When a V_Zn center in CdZn4Se5 in I-4m2 (Wyckoff position 4e (0, 0, 0.39), at the chemical potential limit most favorable to the defect) is calculated with r²SCAN with HSE06 band edges (remark: further charges may be stable), the charge-state +3 formation energy (E_F at the VB maximum) is 1.86 eV, the charge-state +2 formation energy (E_F at the VB maximum) is 1.62 eV, the charge-state 0 formation energy (E_F at the VB maximum) is 2.23 eV, the charge-state -1 formation energy (E_F at the VB maximum) is 2.39 eV and the charge-state -2 formation energy (E_F at the VB maximum) is 3.32 eV.

When N on Se's site in cristobalite-like GeSe2 in I-42d (in the growth that favours it most) is calculated with r²SCAN+rVV10 with HSE06 band edges (remark: further charges may be stable), the charge-state +1 formation energy (E_F at the VB maximum) is 3.07 eV, the charge-state 0 formation energy (E_F at the VB maximum) is 3.02 eV and the charge-state -1 formation energy (E_F at the VB maximum) is 3.57 eV.

When an Al_Si center in Be2GeSiP4 in I-4 (in the growth limit that most favours this defect) is calculated with r²SCAN with HSE06 band edges, the charge-state 0 formation energy (E_F at the VB maximum) is 1.12 eV and the charge-state -1 formation energy (E_F at the VB maximum) is 1.19 eV.

When a H_i center in LaBiO4 in C2/c (in equilibrium with the host's decomposition products) is calculated with r²SCAN with HSE06 band edges (remark: further charges may be stable), the charge-state +1 formation energy (E_F at the VB maximum) is -1.72 eV and the charge-state -1 formation energy (E_F at the VB maximum) is 2.81 eV.

We ran r²SCAN with HSE06 band edges on a Sr_Ag center in AgZn2InS4 in I-42m (in the growth limit that most favours this defect) and found that its charge-state +1 formation energy (E_F at the VB maximum) is 0.41 eV and its charge-state 0 formation energy (E_F at the VB maximum) is 2.55 eV.

We ran r²SCAN+rVV10 with HSE06 band edges on an As_Se center in Hg2P2Se6 in C2/c (Wyckoff site 8f, x = 0.13, y = 0.2, z = 0.61, optimal growth conditions for forming this defect) and found that its charge-state +3 formation energy (E_F at the VB maximum) is -0.10 eV, its charge-state +2 formation energy (E_F at the VB maximum) is 0.36 eV, its charge-state +1 formation energy (E_F at the VB maximum) is 0.52 eV, its charge-state 0 formation energy (E_F at the VB maximum) is 1.00 eV and its charge-state -1 formation energy (E_F at the VB maximum) is 1.61 eV.

When a Si_B center in BaBi2B4O10 in P2_1/c (Wyckoff position 4e (0.22, 0.58, 0.33), at the chemical potential limit most favorable to the defect) is calculated with r²SCAN with HSE06 band edges, the charge-state +1 formation energy (E_F at the VB maximum) is -1.59 eV, the charge-state 0 formation energy (E_F at the VB maximum) is 1.95 eV and the charge-state -1 formation energy (E_F at the VB maximum) is 6.04 eV.

We ran r²SCAN with HSE06 band edges on a V_Ca center in petedunnite (CaZnSi2O6) in C2/c (in the growth limit that most favours this defect) (remark: further charges may be stable) and found that its charge-state -1 formation energy (E_F at the VB maximum) is 4.89 eV and its charge-state -2 formation energy (E_F at the VB maximum) is 6.76 eV.

We ran r²SCAN with HSE06 band edges on a Mo_i center in wolframite-type magnesium molybdate (in the growth limit that most favours this defect) (remark: further charges may be stable) and found that its charge-state +3 formation energy (E_F at the VB maximum) is -5.72 eV, its charge-state +2 formation energy (E_F at the VB maximum) is -3.78 eV and its charge-state +1 formation energy (E_F at the VB maximum) is -1.02 eV.

We ran r²SCAN with HSE06 band edges on a Ta_Ti center in Ti(SeO3)2 in P2_1/c (in the growth limit that most favours this defect) (remark: further charges may be stable) and found that its charge-state +1 formation energy (E_F at the VB maximum) is -2.31 eV.

When N on O's site in Ba2YTaO6 in I4/m (site 4e at 0 0 0.26, in the growth that favours it most) is calculated with r²SCAN with HSE06 band edges, the charge-state +2 formation energy (E_F at the VB maximum) is -1.28 eV, the charge-state 0 formation energy (E_F at the VB maximum) is 1.93 eV and the charge-state -1 formation energy (E_F at the VB maximum) is 3.92 eV.

When Cl vacancy in C8H6Cl2O4 in Pnma (in equilibrium with the phases into which the crystal would decompose) is calculated with r²SCAN+rVV10 with HSE06 band edges, the charge-state 0 formation energy (E_F at the VB maximum) is 2.13 eV.

When a Mg_Ga center in InGaS3 in Cmc2_1 (in the growth limit that most favours this defect) is calculated with r²SCAN+rVV10 with HSE06 band edges (remark: further charges may be stable), the charge-state +3 formation energy (E_F at the VB maximum) is 0.48 eV, the charge-state +2 formation energy (E_F at the VB maximum) is 0.89 eV, the charge-state +1 formation energy (E_F at the VB maximum) is 1.20 eV, the charge-state 0 formation energy (E_F at the VB maximum) is 1.70 eV and the charge-state -1 formation energy (E_F at the VB maximum) is 2.31 eV.

We ran r²SCAN with HSE06 band edges on interstitial In in In6MoO12 in R-3 (in the growth that favours it most) (remark: further charges may be stable) and found that its charge-state +3 formation energy (E_F at the VB maximum) is -5.20 eV and its charge-state +2 formation energy (E_F at the VB maximum) is -2.51 eV.

When a V_Se center in Bi2GeSe4 in R-3m (Wyckoff position 6c at (0, 0, 0.13), growth conditions giving the defect its lowest formation energy) is calculated with r²SCAN+rVV10 with HSE06 band edges (remark: further charges may be stable), the charge-state +2 formation energy (E_F at the VB maximum) is 0.06 eV and the charge-state 0 formation energy (E_F at the VB maximum) is 1.40 eV.

We ran r²SCAN+rVV10 with HSE06 band edges on Sb on Sn's site in Ag2BeSnSe4 in I-42m (in the growth that favours it most) (remark: further charges may be stable) and found that its charge-state -1 formation energy (E_F at the VB maximum) is 1.18 eV.

When Sb on Ge's site in Ag2SnGeS4 in Pmn21 (in the growth that favours it most) is calculated with r²SCAN with HSE06 band edges, the charge-state +1 formation energy (E_F at the VB maximum) is 0.04 eV, the charge-state 0 formation energy (E_F at the VB maximum) is 1.33 eV and the charge-state -1 formation energy (E_F at the VB maximum) is 2.42 eV.

When a V_Ca center in K2NiF4-type calcium orthogermanate in I4/mmm (in the growth limit that most favours this defect) is calculated with r²SCAN with HSE06 band edges, the charge-state +2 formation energy (E_F at the VB maximum) is 2.21 eV, the charge-state +1 formation energy (E_F at the VB maximum) is 2.55 eV, the charge-state -1 formation energy (E_F at the VB maximum) is 4.44 eV and the charge-state -2 formation energy (E_F at the VB maximum) is 5.81 eV.

We ran r²SCAN with HSE06 band edges on an In_Sn center in Al2Sn(BO3)2F2 in I4_1/amd (in the growth limit that most favours this defect) and found that its charge-state +1 formation energy (E_F at the VB maximum) is 0.80 eV, its charge-state 0 formation energy (E_F at the VB maximum) is 1.47 eV and its charge-state -1 formation energy (E_F at the VB maximum) is 3.88 eV.

We ran r²SCAN+rVV10 with HSE06 band edges on a F_S center in LaSbS2Br2 in P2_1/c (Wyckoff position 4e (0.16, 0.07, 0.81), at the chemical potential limit most favorable to the defect) and found that its charge-state +1 formation energy (E_F at the VB maximum) is -0.32 eV, its charge-state 0 formation energy (E_F at the VB maximum) is 1.27 eV and its charge-state -1 formation energy (E_F at the VB maximum) is 3.87 eV.

We ran r²SCAN with HSE06 band edges on a Pd_i center in Nb2Pd3Se8 in Pbam (in the growth limit that most favours this defect) (remark: further charges may be stable) and found that its charge-state +1 formation energy (E_F at the VB maximum) is 0.33 eV and its charge-state 0 formation energy (E_F at the VB maximum) is 0.52 eV.

When Re on Mo's site in 3R-MoSeS in R3m (in the growth that favours it most) is calculated with r²SCAN+rVV10 with HSE06 band edges, the charge-state +1 formation energy (E_F at the VB maximum) is 0.02 eV and the charge-state 0 formation energy (E_F at the VB maximum) is 1.20 eV.

When a Bi_i center in YBiO3 in Pnma (in the growth limit that most favours this defect) is calculated with r²SCAN with HSE06 band edges (remark: further charges may be stable), the charge-state +5 formation energy (E_F at the VB maximum) is -0.28 eV, the charge-state +4 formation energy (E_F at the VB maximum) is 0.06 eV, the charge-state +3 formation energy (E_F at the VB maximum) is 0.37 eV, the charge-state +2 formation energy (E_F at the VB maximum) is 2.30 eV, the charge-state +1 formation energy (E_F at the VB maximum) is 3.83 eV and the charge-state 0 formation energy (E_F at the VB maximum) is 6.42 eV.

We ran r²SCAN with HSE06 band edges on O on F's site in SmOF in R-3m (in the growth that favours it most) and found that its charge-state -1 formation energy (E_F at the VB maximum) is 2.36 eV.

We ran r²SCAN with HSE06 band edges on a H_i center in SrCu2GeS4 in P3_221 (in the growth limit that most favours this defect) and found that its charge-state +1 formation energy (E_F at the VB maximum) is 1.00 eV, its charge-state 0 formation energy (E_F at the VB maximum) is 1.85 eV and its charge-state -1 formation energy (E_F at the VB maximum) is 2.72 eV.

When a Cl_O center in Mg2Mo3O8 in P6_3mc (2a site (0, 0, 0.08), most favorable growth conditions for the defect) is calculated with r²SCAN with HSE06 band edges (remark: further charges may be stable), the charge-state +1 formation energy (E_F at the VB maximum) is -0.59 eV.

We ran r²SCAN with HSE06 band edges on a Se_i center in GaPSeS3 in P1 (in the growth limit that most favours this defect) (remark: further charges may be stable) and found that its charge-state +2 formation energy (E_F at the VB maximum) is 0.07 eV, its charge-state +1 formation energy (E_F at the VB maximum) is 0.84 eV, its charge-state 0 formation energy (E_F at the VB maximum) is 1.27 eV, its charge-state -1 formation energy (E_F at the VB maximum) is 4.25 eV and its charge-state -2 formation energy (E_F at the VB maximum) is 7.15 eV.

When a V_Sr center in Sr3P4 in Fdd2 (16b lattice site, (x, y, z) = (0.0, 0.17, 0.5), growth limit where this defect forms most easily) is calculated with r²SCAN+rVV10 with HSE06 band edges, the charge-state -2 formation energy (E_F at the VB maximum) is 3.62 eV.

We ran r²SCAN with HSE06 band edges on a H_i center in wolframite indium tantalate in P2/c (in the growth limit that most favours this defect) and found that its charge-state +1 formation energy (E_F at the VB maximum) is -2.34 eV, its charge-state 0 formation energy (E_F at the VB maximum) is 2.23 eV and its charge-state -1 formation energy (E_F at the VB maximum) is 7.19 eV.

When a Mn_Li center in ilmenite-type lithium niobate (in the growth limit that most favours this defect) is calculated with r²SCAN with HSE06 band edges (remark: further charges may be stable), the charge-state +6 formation energy (E_F at the VB maximum) is -9.92 eV, the charge-state +5 formation energy (E_F at the VB maximum) is -9.79 eV, the charge-state +4 formation energy (E_F at the VB maximum) is -9.39 eV, the charge-state +3 formation energy (E_F at the VB maximum) is -8.96 eV, the charge-state +2 formation energy (E_F at the VB maximum) is -6.69 eV and the charge-state +1 formation energy (E_F at the VB maximum) is -4.03 eV.

When an Y_Ca center in calcium acid pyrophosphate in C2/c (in the growth limit that most favours this defect) is calculated with r²SCAN with HSE06 band edges (remark: further charges may be stable), the charge-state +1 formation energy (E_F at the VB maximum) is -2.78 eV and the charge-state -1 formation energy (E_F at the VB maximum) is 8.08 eV.

When a Mg_Ga center in indium gallium zinc oxide in R3m (in the growth limit that most favours this defect) is calculated with r²SCAN with HSE06 band edges (remark: further charges may be stable), the charge-state +1 formation energy (E_F at the VB maximum) is 1.43 eV, the charge-state 0 formation energy (E_F at the VB maximum) is 1.38 eV and the charge-state -1 formation energy (E_F at the VB maximum) is 2.22 eV.